DFT results

Calculations on RbGaHf2O6 (P4/mmm) (+1.5% biaxial strain in the (110) plane) with PBEsol yield an average in-plane normal stress (+ tensile, − compressive) of 4.701 GPa. Calculations on CoPt₇ (Fm-3m) (biaxially strained by +1% in the (001) plane) with PBEsol yield an average in-plane normal stress (+ tensile, − compressive) of 3.026 GPa. Calculations on CoPSe (P2₁/c) (under biaxial strain of +2.4% in the (100) plane, other dimensions fixed) with r2SCAN yield an average in-plane normal stress (+ tensile, − compressive) of 7.989 GPa.